Calculated properties

Crystal  Space group  Method  Remark  Result
AlB3P4  P-43m, no. 215  PBE  -  cell volume V 111.7 Å³; number of formula units Z 1; volume per atom 13.96 Å³
N2TaV  P4/mmm, no. 123  PBE  -  cell volume V (4 atoms) 39.85 Å³
Fe3Al2Si4  Cmcm  optB88-vdW  -  cell volume V (Z = 4) 452.2 Å³
PSU  Imma, no. 74  r2SCAN  -  cell volume V 486.5 Å³; number of formula units Z 8; volume per atom 20.27 Å³
2H-stannic sulfide  P-3m1, no. 164  r2SCAN0  -  cell volume V (3 atoms) 72.72 Å³
CsCl-type CoTi  -  r2SCAN+D4  -  cell volume V (2 atoms) 26.50 Å³
stannite copper iron tin sulphide  -  PET-OMat-S (machine-learned potential)  -  cell volume V 319.4 Å³; number of atoms in the cell 16; volume per atom 19.96 Å³
CrCo4  I4/m  MEAM (force field)  -  cell volume V (10 atoms) 111.2 Å³
AgAuSiTe4Zn  I-4, no. 82  r2SCAN  -  cell volume V (16 atoms) 472.6 Å³
Ge2Se3  R-3m, no. 166  r2SCAN  -  cell volume V (hexagonal axes, Z = 3) 344.2 Å³
Pd8SbZn2  C2/m, no. 12  PET-OMat-S (machine-learned potential)  -  cell volume V (Z = 2) 342.6 Å³
AlCu5  P2/m, no. 10  EAM (force field)  doubtful: it relaxed to a cell whose proportions differ from the given one's by over 8%  cell volume V (6 atoms) 75.86 Å³